Calculated properties

## Ga$_{4}$AgNi [P4/mmm, #123]
PBEsol results
unit cell volume: 99.70 Å³
number of atoms in the cell: 6

## AlCo$_{3}$Nb$_{2}$ [P6$_{3}$/mmc, #194]
PBEsol results
unit-cell volume: 154.1 Å³
number of formula units Z: 2
volume per atom: 12.84 Å³